First-principles data

Calculations on the PdSbU(0001) surface (space group P6₃/mmc, no. 194) (half a layer of U termination above PdSb) with r2SCAN meta-GGA yield an average surface stress (f_xx + f_yy)/2 (positive in tension) of -0.3 N/m. With r²SCAN+rVV10, we obtain for Mo₂TaTe₆ (space group C2/m, no. 12) a Fermi-level density of states g(E_F) in the presence of SOC of 0.20 per eV per atom. Calculations on HfRh₄Sc₂Zn (space group R3̄m, no. 166) with r2SCAN meta-GGA yield an average QTAIM atomic volume of Sc of 9.7 Å3, an average QTAIM atomic volume of Hf of 12.7 Å3, an average QTAIM atomic volume of Rh of 20.4 Å3 and an average QTAIM atomic volume of Zn of 13.1 Å3. With r2SCAN meta-GGA, we obtain for neutral V_{O} in ordered Hf₀.₇₅Zr₀.₂₅O₂ (space group P1, no. 1) (Wyckoff 1a, (x, y, z) = (0.81, 0.25, 0.7), O-rich chemical potentials) a formation energy before relaxation of 6.59 eV and a Δμ_tot of 0.0 μ_B. Calculations on Ca4Ir6O19 (space group I23) with r2SCAN meta-GGA yield a shear modulus of elasticity of 35 GPa and an elastic modulus (E) of 93 GPa. With PBEsol+DMFT at 600 K with J = 0.3 eV and a fixed double counting, we obtain for CoPd₆Te (space group Fm3̄m, no. 225) (j: 0.3, double counting: fixed, bands: pbesol, kelvin: 600) a magnetic-ion contribution to the states at the poorer edge of the DMFT gap (0 if there is no gap or a wide band sets it) of 0.00 %. Calculations on ordered Cd₀.₇₅Zn₀.₂₅Te (space group I4̄2m, no. 121) (at T = 300 K) with r²SCAN+rVV10 yield a wavenumber below which vibrational modes carry 50% of the heat current of 24 cm-1 and a wavenumber below which vibrational modes carry 90% of the heat current of 62 cm-1. Calculations on Li on Hg's site in Ag2HgSiS4 (space group Pmn21) (in the growth that favours it most) with r²SCAN with HSE06 band edges yield a defect formation enthalpy with the Fermi energy at midgap of -0.08 eV.